DFT results

compound	symmetry	theory	remark	mixing enthalpy with respect to R-3m CaLi4P2 and R-3m CaLi4As2 [meV/atom]
Li4CaAsP	P2/m	hybrid DFT (HSE06)	doubtful: it includes the strain energy of another functional's geometry	2.605